Simulation summary

According to HSE06+SOC, positive charge carriers (holes) in ordered CaSe<sub>0.75</sub>S<sub>0.25</sub> (P4/mmm, No. 123) has a Seebeck coefficient at 900 K (doping 1e+18 per cm³) of 630 μV/K, a Seebeck coefficient at 900 K (doping 1e+19 per cm³) of 432 μV/K, a Seebeck coefficient at 900 K (doping 1e+20 per cm³) of 241 μV/K and a Seebeck coefficient at 900 K (doping 1e+21 per cm³) of 91 μV/K.

At the DFT (PBEsol) level, NiPW (P-62m, No. 189) shows a shear modulus of 99 GPa and a Young's modulus of 265 GPa.

At the WC level, CrB-type SiY (+3% (100) biaxial strain, out-of-plane dimension fixed) shows a theoretical band gap of 0.00 eV. Experimentally, unstrained SiY (Cmcm) has a band gap of 0 eV (metallic, no gap).

At the r2SCAN+rVV10 level, Ca<sub>4</sub>N<sub>6</sub>NbTa (C2, No. 5) shows a mean electron mass of 0.52 electron masses.

According to DFT (r2SCAN), Ca<sub>2</sub>Pd<sub>9</sub>Sn<sub>3</sub> (Cmcm, No. 63) has a nearest neighbours (Pd–Sn) of 2.58 Å and a nearest neighbours (Ca–Pd) of 3.07 Å.

At the r2SCAN+rVV10 level, amorphous Ta71Ti23Ba6 oxide (remark: a learned potential made the glass) shows a harmonic heat capacity (100 K) of 0.143 J/(g K), a harmonic heat capacity (150 K) of 0.209 J/(g K), a harmonic heat capacity (200 K) of 0.260 J/(g K), a harmonic heat capacity (250 K) of 0.299 J/(g K), a harmonic heat capacity (300 K) of 0.329 J/(g K) and a harmonic heat capacity (400 K) of 0.368 J/(g K).

At the DFT (r2SCAN) level, WCo2Pt (I-4m2) shows a shear modulus of 119 GPa and a Young's modulus of 308 GPa.

According to DFT (r2SCAN), the (001) Ca<sub>2</sub>Si<sub>3</sub>Zn surface (Fmmm, No. 69) (terminated by a half-occupied layer of Ca, with ZnSi beneath) has a tensile surface stress averaged over directions of 0.6 N/m.